Simulation summary

r2SCAN run on Tm₃Pt₂Ga₉ (Immm, orthorhombic) (remark: 4f levels left out) finished: E above hull = 21 meV per atom, density of states at the Fermi energy = 0.27 per eV per atom, bare electronic specific heat coefficient γ = 8.8 mJ/(mol K²), ρ_calc = 10.14 g/cm^3, formation energy E_f calculated with spin–orbit coupling (SOC) = -0.727 eV per atom
PBEsol+DMFT run on Ti₂Te (P6₃/mmc, hexagonal) finished: Sommerfeld coefficient γ = 5.751 mJ/(mol K²)
PBEsol+DMFT run on CaRhAl₄Si₂ (P4/mmm, tetragonal), with the lattice vectors of SrRhAl₄Si₂ finished: Sommerfeld coefficient γ = 4.080 mJ/(mol K²)
r2SCAN+rVV10 run on TlAg₃VSe₄ (P4̄3m, cubic) finished: E above hull = 106 meV per atom, cohesive energy of the solid = 3.40 eV per atom, density of states at the Fermi energy = 0.19 per eV per atom, bare electronic specific heat coefficient γ = 4.05 mJ/(mol K²), ρ_calc = 5.93 g/cm^3, formation energy E_f calculated with spin–orbit coupling (SOC) = -0.318 eV per atom
PBEsol+DMFT run on FeH3 (Pm-3m) finished: Sommerfeld coefficient γ = 8.736 mJ/(mol K²)
PBEsol+DMFT run on TiGe (P4/mmm, tetragonal) finished: Sommerfeld coefficient γ = 3.042 mJ/(mol K²)
PBEsol+DMFT run on TaTiNb₄Ge₄ (P4/m, tetragonal), +2.25% biaxial strain parallel to (110) finished: Sommerfeld coefficient γ = 15.30 mJ/(mol K²)
r2SCAN+rVV10 run on RbKHg₂BiSb (P3m1, trigonal) finished: E above hull = 4 meV per atom, cohesive energy of the solid = 1.84 eV per atom, density of states at the Fermi energy = 0.06 per eV per atom, bare electronic specific heat coefficient γ = 0.84 mJ/(mol K²), ρ_calc = 6.65 g/cm^3, formation energy E_f calculated with spin–orbit coupling (SOC) = -0.435 eV per atom
r2SCAN run on Nd2Tc2O7 (Fd-3m) finished: constant-volume heat capacity (Cv, 50 K) = 34 J/(mol K), constant-volume heat capacity (Cv, 100 K) = 89 J/(mol K), constant-volume heat capacity (Cv, 200 K) = 173 J/(mol K), constant-volume heat capacity (Cv, 298 K) = 216 J/(mol K), constant-volume heat capacity (Cv, 600 K) = 256 J/(mol K), constant-volume heat capacity (Cv, 1000 K) = 267 J/(mol K)
r2SCAN run on B₃PAsSb (P3m1, trigonal) finished: absolute entropy at 298.15 K = 92.40 J/(mol K)
PBEsol+DMFT run on BaFePtP₂ (F222, orthorhombic), uniaxial strain ε = -3% along [110] finished: Sommerfeld coefficient γ = 12.180 mJ/(mol K²)
r2SCAN run on Ti₄ON₃ (Pm3̄m, cubic) finished: isobaric heat capacity at 300 K = 158.4 J/(mol K), specific heat c at T = 300 K = 0.635 kJ/(kg K), molar electronic heat capacity Ce = 2.4 J/(mol K)